Calculated properties

Na2PtH6 (space group Fm-3m, #225) (+3% biaxial strain in the (001) plane) was studied in LDA (VWN), where its calculated smallest direct gap equals 4.010 eV.